- ZnGeF4 (P21): DFT (r2SCAN) magnetic moment per atom 0.0 μB per atom
- Dy2FeC4 (Ibam): DFT (r2SCAN) principal EFG component V_zz at the Fe site -7.69 ×10²¹ V/m², EFG asymmetry (Fe) 0.32
- WSe2(0001) [P63/mmc]/InAs(110) [F-43m] interface, fit 2: r²SCAN+rVV10 with HSE06 band edges valence-band edge of WSe2 above that of InAs -0.0545 eV, conduction-band edge of WSe2 above that of InAs 1.07 eV
- half-Heusler YAuSn (#216): DFT (r2SCAN) root-mean-square displacement of Y along one axis at 0 K 0.038 Å, root-mean-square displacement of Au along one axis at 0 K 0.033 Å, root-mean-square displacement of Sn along one axis at 0 K 0.036 Å
- Cs2HoYSe4 (#10): r²SCAN+rVV10 hole mass along the a-axis 0.52 m_e, effective hole mass parallel to b 0.53 m_e, effective mass of holes along c* 3.8 m_e
- FeCrF5 (P-1): r²SCAN+U effective hole mass m_h parallel to [110] 6.0 m_e
- NiAgZnBi2 (R3m): r²SCAN+rVV10 formation enthalpy 0.1 eV per atom
- ScPdGa (#194): DFT (r2SCAN) CIE L* 75, colour parameter a* 4, CIELAB b* 5, C* value in CIELAB color space 6
- Hg3WN4 (#121), -2% axial strain in the [001] direction: MACE-MPA-0 (machine-learned potential) atomic volume 17 Å³ per atom
- TiNbC2 (#187): MACE-MPA-0 (machine-learned potential) wavenumber of the lowest-lying optical phonon at the Brillouin zone centre (negative if imaginary) 213.8 cm-1
- Mo3Pt2N (#213): DFT (r2SCAN) formation enthalpy -0.4 eV per atom
- Ti2TaSi6 (#21): DFT-LDA computed bandgap energy 0.0 eV
- Sr2PdAl7 (#115): DFT (r2SCAN) rigidity modulus 31.2 GPa, E-modulus 80.6 GPa, ν 0.29, ρ 3.64 g/cm3, bulk modulus of elasticity 63.7 GPa, universal elastic anisotropy index 0.06
- SrGeAs2O8 (#12): CAM-B3LYP bulk modulus K 73 GPa
- C23H27BrO4 (#1): r²SCAN+rVV10 E above hull 181 meV atom⁻¹, cohesive energy E_c 4.78 eV per atom, ρ 1.46 g/cm3
- K3Na2SnP3 (#64), O_{P} defect, Wyckoff site 16g, x = 0.16, y = 0.22, z = 0.6, growth conditions minimizing the defect's E_form: r²SCAN+rVV10 with HSE06 band edges (remark: further charges may be stable) E_form (E_F at midgap) 1.52 eV
- PuPd5 (#65): DFT (r2SCAN) imaginary part of the dielectric constant due to interband transitions at 3 eV 17, imaginary part of the dielectric constant due to interband transitions at 5 eV 9.5
- Ni3Si (Pmmn): DFT (r2SCAN) bulk modulus K 240 GPa
- bismuth nickelate (#2): r²SCAN+U+rVV10 ρ 9.00 g/cm3
- P4/mmm CoPt(001) on P-3m1 HfS2(0001): r²SCAN+rVV10 with HSE06 band edges (remark: this method failed a lab check: a barrier's change between two metals on one substrate) n-SBH 0.228 eV, p-SBH 1.62 eV
- MoNi15Al4 (#123): DFT (r2SCAN) minimum nickel–aluminum bond distance d_min 2.46 Å, closest Ni–Ni contact distance 2.48 Å, minimum molybdenum–nickel bond distance d_min 2.51 Å
- Hf2TiNi4Si4 (#71): DFT (r2SCAN) imaginary part of the dielectric constant due to interband transitions at 0.5 eV 55, imaginary part of the dielectric constant due to interband transitions at 0.75 eV 37, imaginary part of the dielectric constant due to interband transitions at 1 eV 33, imaginary part of the dielectric constant due to interband transitions at 1.25 eV 30, imaginary part of the dielectric constant due to interband transitions at 1.5 eV 24, imaginary part of the dielectric constant due to interband transitions at 2 eV 20
- caesium niobate (#160): r²SCANh computed bandgap energy 4.2 eV
- Cd2Mg2S3Se (#160): GW (G0W0 from PBE) computed E_g (direct) 2.784 eV